Within B3LYP+SOC, LaSb2O4I (P4/mmm) is found to have a cell volume V (Z = 1) of 155.3 Å³.
Within AM05+U, Zn3BeSe2S2 (Cmm2) is found to have a unit cell volume of 302.1 Å³ and a number of atoms in the cell of 16.
Within r2SCAN+rVV10, Sn2BO3I (P321) is found to have a unit-cell volume of 145.6 Å³, a number of atoms in the cell of 7 and a volume per atom of 20.80 Å³.
C16 Zr2Ni (I4/mcm) was studied in PET-OMATPES (a learned potential that was trained on r2SCAN), at its own relaxed structure and not DFT's, where its volume of the conventional unit cell (Z = 4) equals 219.5 Å³ and its volume per atom equals 18.29 Å³.
Within PBE, SnGaLu (Imma) is found to have a cell volume (Z = 4) of 279.6 Å³.
Zn2Cd2STe3 (Pmm2) was studied in PBEsol, where its volume of the unit cell equals 227.5 Å³, its number of atoms in the cell equals 8 and its volume per atom equals 28.44 Å³.
AlZn10Rh18B8 (P4/mbm) was studied in r²SCAN, where its conventional cell volume equals 894.7 Å³, its number of formula units Z equals 2 and its volume per atom equals 12.09 Å³.
Within LDA, Cd3MgSeSTe2 (Pm) is found to have a volume of the conventional unit cell of 227.7 Å³ and a number of atoms in the cell of 8.
BiAg3Te4 (P-1) was studied in r2SCAN+rVV10, where its cell volume (8 atoms) equals 219.3 Å³ and its volume per atom equals 27.41 Å³.
In6P4SbAs (C222) was studied in r²SCAN, where its unit-cell volume equals 663.3 Å³ and its number of atoms in the cell equals 24.
Within vdW-DF, BaSr2Ag3O6 (C2/m) is found to have a cell volume of 401.3 Å³, a number of formula units Z of 2 and a volume per atom of 16.72 Å³.
Tl2MgCaBr5Cl (P1) was studied in MACE-MPA-0 (machine-learned potential), where its unit cell volume (10 atoms) equals 321.7 Å³ and its volume per atom equals 32.17 Å³.
palmierite-type Nb2Ba3O8 was studied in PBEsol, where its conventional cell volume (hexagonal axes) equals 661.5 Å³, its number of atoms in the cell equals 39 and its volume per atom equals 16.96 Å³.
Within r2SCAN+rVV10, Sn2InS4 (Cmmm) is found to have a unit cell volume (Z = 2) of 333.8 Å³.
Within WC, Cd5SSe3Te (R3m) is found to have a conventional cell volume (hexagonal axes) of 863.5 Å³ and a number of formula units Z of 3.
RbIO3 (R3m) was studied in HSE06, where its unit-cell volume (hexagonal axes) equals 289.1 Å³ and its number of atoms in the cell equals 15.